Within r²SCAN, trigonal Ca3Pt2Zn2P4 (calcium platinum zinc phosphide) (space group P-3m1) is found to have an energy above hull of 23 meV/atom, a cohesive energy of 4.17 eV/atom, a states at Fermi level of 0.23 per eV per atom, an unenhanced Sommerfeld coefficient of 6.1 mJ/(mol K²), a density of 5.90 g/cm³ and a formation energy with spin-orbit coupling of -1.055 eV/atom.